First-principles data

crystal & space group & case & theory & result \\
\hline
Ga4SbAs3 & P-43m & element: Sb & PBEsol, harmonic, at constant volume & harmonic C_v(298 K) from PBEsol 187.2 J/(mol K) \\
HfMoPtS6 & P3m1 & - & PBEsol+DMFT & Sommerfeld coefficient 6.003 mJ/(mol K²) \\